compound, symmetry, theory, plasma energy ħω_p [eV], Fermi velocity v_F (rms) [×10⁵ m/s], ρλ [×10⁻¹⁶ Ω m²], lowest free-carrier plasma energy [eV], ħω_p (max) [eV], product of bulk resistivity and mean free path (ρ_0λ) along the optimal axis [×10⁻¹⁶ Ω m²]
monoclinic Ca4InPt, "C2/c, no. 15", DFT-r2SCAN, 2.42, 3.32, 30.2, 2.17, 2.65, 25.8
orthorhombic Ge2KPt, "Cmcm, no. 63", DFT-r2SCAN, 4.10, 6.74, 20.8, 2.60, 5.02, 14.2